DFT results

Ag₅Pt₄ (I4/mmm, No. 139) was studied in r2SCAN, where its magnetic moment equals 0.00 μB per atom.